DFT results

r2SCAN+U predicts that FeIn2TeO8 in #65 has a field gradient Vzz (Te) of 3.59 ×10²¹ V/m² and a field gradient's asymmetry (Te) of 0.60. r2SCAN meta-GGA predicts that SrMg2(PO4)2 in #147 has an elastic constant (C15) of -0.5 GPa. r2SCAN+rVV10 gives a cubic strontium fluoride (110)/orthorhombic molybdenum trioxide (100) stack, lattice match 2 a work of separation of 0.238 J/m², a shortest distance across of 2.71 Å and an interface dipole of 0.161 eV. r2SCAN+rVV10 predicts that HfTeS in #12 has a mean Bader basin volume (Hf) of 13.4 Å³, a mean Bader basin volume (Te) of 40.2 Å³ and a mean Bader basin volume (S) of 29.8 Å³. r2SCAN meta-GGA gives ScPt3Al2 in #194 a volume of 15.9 Å³/atom. r2SCAN meta-GGA predicts that Cu3Ga5Al3 in #107 has a net moment of 0.00 μB/atom. GGA-PBEsol predicts that Ga2AsTe in P63/mmc has an elastic constant C44 of 11.45 GPa, a Poisson's ratio (Hill average) of 0.387, a longitudinal speed of sound in a polycrystal of 3.709 km/s, a transverse speed of sound in a polycrystal of 1.591 km/s and an elastic Debye temperature of 193.0 K. r2SCAN meta-GGA gives TbBi2O4I in #123 (remark: 4f levels left out) an energy above hull of 0.0 meV/atom, a density of 8.58 g/cm³ and a formation energy with spin-orbit coupling of -2.006 eV/atom.